r2SCAN meta-GGA predicts that BaAg2Au4 (I4/mmm) has an energy above the hull (EAH) of 34 meV/atom, an E_coh of 3.44 eV/atom, a DOS(EF) of 0.35 per eV per atom, a bare Sommerfeld coefficient of 5.74 mJ/(mol K²), a ρ of 12.74 g/cm3 and a formation enthalpy with spin-orbit coupling of -0.354 eV/atom. r2SCAN+U gives Ba2LaFe2O7 (I4/mmm, tetragonal) an energy above the hull (EAH) of 10 meV/atom, a DOS(EF) of 0.07 per eV per atom, a bare Sommerfeld coefficient of 2.0 mJ/(mol K²) and a ρ of 6.43 g/cm3. r2SCAN meta-GGA gives Y7Pt5In6Ge3 (P-6, hexagonal) an energy above the hull (EAH) of 0.0 meV/atom, an E_coh of 5.00 eV/atom, a DOS(EF) of 0.30 per eV per atom, a bare Sommerfeld coefficient of 14.7 mJ/(mol K²), a ρ of 8.95 g/cm3 and a formation enthalpy with spin-orbit coupling of -1.030 eV/atom. PBEsol+DMFT predicts that IrFe8 (I4/mmm) has an electronic heat capacity coefficient of 65.277 mJ/(mol K²). r2SCAN meta-GGA gives Sc8NiZn2 (C2/m, monoclinic) an energy above the hull (EAH) of 64 meV/atom, an E_coh of 3.83 eV/atom, a DOS(EF) of 0.65 per eV per atom, a bare Sommerfeld coefficient of 16.8 mJ/(mol K²) and a ρ of 4.00 g/cm3. PBEsol+DMFT predicts that CsFe2Se3(110) surface (Cmcm, orthorhombic) (film thickness 7.4 Å) has an electronic heat capacity coefficient of 22.224 mJ/(mol K²). r2SCAN+rVV10 gives BaAu2AsSe4 (I222, orthorhombic) an energy above the hull (EAH) of 120 meV/atom, an E_coh of 3.57 eV/atom, a DOS(EF) of 0.43 per eV per atom, a bare Sommerfeld coefficient of 8.00 mJ/(mol K²), a ρ of 6.94 g/cm3 and a formation enthalpy with spin-orbit coupling of -0.590 eV/atom. PBEsol+DMFT gives TiAs(001) surface (P2_13, cubic) (film thickness 5.0 Å) an electronic heat capacity coefficient of 3.120 mJ/(mol K²).